Calculated properties

2H-BaNiO3, temperature: 600, bands: hse06, carriers: electrons, doping: 19 / AMSET without the carriers' screening of phonons (r2SCAN's bands fitted to HSE06's, with spin-orbit coupling) / S (AMSET, ne = 10¹⁹ cm⁻³, T = 600 K): -588 uV/K / peak n-type thermoelectric power factor S²σ at 600 K from AMSET: 3.7 μW/(cm K²) / maximum n-type power factor along the best axis at 600 K (AMSET): 7.2 μW/(cm K²) / best-to-worst-axis S²σ ratio at 600 K from AMSET, at the electron concentration that maximizes the best-axis S²σ: 3.6 / zT_max (n-type, 600 K, assumed κ_lat): 0.21
Tl2SiTe3 (space group No. 2), temperature: 600, bands: hse06, carriers: electrons, doping: 19 / AMSET without the carriers' screening of phonons (r2SCAN's bands fitted to HSE06's, with spin-orbit coupling) / S (AMSET, ne = 10¹⁹ cm⁻³, T = 600 K): -422 uV/K / peak n-type thermoelectric power factor S²σ at 600 K from AMSET: 7.5 μW/(cm K²) / maximum n-type power factor along the best axis at 600 K (AMSET): 13.3 μW/(cm K²) / best-to-worst-axis S²σ ratio at 600 K from AMSET, at the electron concentration that maximizes the best-axis S²σ: 3.4 / zT_max (n-type, 600 K, assumed κ_lat): 0.37
CuGaSeS (space group No. 9), temperature: 600, bands: hse06, carriers: electrons, doping: 19 / AMSET without the carriers' screening of phonons (r2SCAN's bands fitted to HSE06's, with spin-orbit coupling) / S (AMSET, ne = 10¹⁹ cm⁻³, T = 600 K): -171 uV/K / peak n-type thermoelectric power factor S²σ at 600 K from AMSET: 7.0 μW/(cm K²) / maximum n-type power factor along the best axis at 600 K (AMSET): 7.2 μW/(cm K²) / best-to-worst-axis S²σ ratio at 600 K from AMSET, at the electron concentration that maximizes the best-axis S²σ: 1.1 / zT_max (n-type, 600 K, assumed κ_lat): 0.33